Q: What does r2SCAN+rVV10 give for non-crystalline Si0.67Li0.33O1.505 (remark: a learned potential made the glass)?
A: The lattice vibrational entropy at 300 K is 1.76 k_B per atom and the ZPVE is 97.9 meV/atom.

Q: What does r2SCAN+rVV10 give for amorphous Ti48La32Nb20 oxide (remark: a learned potential made the glass)?
A: The lattice vibrational entropy at 300 K is 2.43 k_B per atom and the ZPVE is 67.9 meV/atom.

Task: estimate the r2SCAN+rVV10 result for non-crystalline In0.6Zn0.4O1.3 (remark: a learned potential made the glass).
Answer: lattice vibrational entropy at 300 K 2.78 k_B per atom and ZPVE 58.4 meV/atom

Q: What does r2SCAN+rVV10 give for non-crystalline AlOxNy (O:N = 57:43) (remark: a learned potential made the glass)?
A: The lattice vibrational entropy at 300 K is 1.47 k_B per atom and the ZPVE is 93.2 meV/atom.

Q: What does r2SCAN+rVV10 give for non-crystalline Si0.58Zn0.33Sr0.09O1.58 (remark: a learned potential made the glass)?
A: The lattice vibrational entropy at 300 K is 2.14 k_B per atom and the ZPVE is 88.3 meV/atom.

Q: What does r2SCAN+rVV10 give for non-crystalline Ga0.28Sb0.12Se0.6 (remark: a learned potential made the glass)?
A: The lattice vibrational entropy at 300 K is 4.77 k_B per atom and the ZPVE is 26.7 meV/atom.

Q: What does r2SCAN+rVV10 give for non-crystalline Hf0.44Ta0.29Al0.22Sc0.05O2.01 (remark: a learned potential made the glass)?
A: The lattice vibrational entropy at 300 K is 2.26 k_B per atom and the ZPVE is 73.5 meV/atom.

Q: What does r2SCAN+rVV10 give for non-crystalline Ge0.17Te0.33Se0.5 (remark: a learned potential made the glass)?
A: The lattice vibrational entropy at 300 K is 5.34 k_B per atom and the ZPVE is 23.8 meV/atom.

Q: What does r2SCAN meta-GGA give for amorphous Fe58B35Co7 (remark: a learned potential made the glass)?
A: The lattice vibrational entropy at 300 K is 2.56 k_B per atom and the ZPVE is 58.9 meV/atom.

Task: estimate the r2SCAN+rVV10 result for non-crystalline Zr0.63Si0.31Hf0.06O2 (remark: a learned potential made the glass).
Answer: lattice vibrational entropy at 300 K 2.12 k_B per atom and ZPVE 79.2 meV/atom

Q: What does r2SCAN+rVV10 give for non-crystalline Ge0.35Sb0.14Se0.51 (remark: a learned potential made the glass)?
A: The lattice vibrational entropy at 300 K is 4.98 k_B per atom and the ZPVE is 25.3 meV/atom.

Q: What does r2SCAN+rVV10 give for non-crystalline Si0.47Hf0.32Y0.21O1.895 (remark: a learned potential made the glass)?
A: The lattice vibrational entropy at 300 K is 2.13 k_B per atom and the ZPVE is 83.8 meV/atom.

Task: estimate the r2SCAN+rVV10 result for amorphous Ge42Se29Te29 (remark: a learned potential made the glass).
Answer: lattice vibrational entropy at 300 K 5.18 k_B per atom and ZPVE 23.8 meV/atom

Q: What does r2SCAN meta-GGA give for a-Cu0.55Fe0.21Al0.19P0.05 (remark: a learned potential made the glass; some cells are partly ordered)?
A: The lattice vibrational entropy at 300 K is 3.76 k_B per atom and the ZPVE is 35.6 meV/atom.

Q: What does r2SCAN+rVV10 give for amorphous C80B15Si5 at 2.995 g/cm³ (remark: a learned potential made the glass)?
A: The lattice vibrational entropy at 300 K is 0.601 k_B per atom and the ZPVE is 153 meV/atom.

Task: estimate the r2SCAN+rVV10 result for non-crystalline As0.34Sb0.08Te0.58 (remark: a learned potential made the glass).
Answer: lattice vibrational entropy at 300 K 5.71 k_B per atom and ZPVE 19.9 meV/atom